First-principles data

Formula  Symmetry  Functional  Result
Mg<sub>6</sub>CuZn  I4/mmm  r2SCAN  quadrupole coupling size (Zn) 2.87 MHz; highest NQR line (Zn) 0.860 MHz
monoclinic ZnCuCoLa₂  P2₁/m  r2SCAN  quadrupole coupling size (Cu) 19.1 MHz; highest NQR line (Cu) 10.1 MHz; field gradient Vzz (Zn) -4.75 ×10²¹ V/m²; field gradient's asymmetry (Zn) 0.04; quadrupole coupling size (Zn) 14.0 MHz; highest NQR line (Zn) 4.20 MHz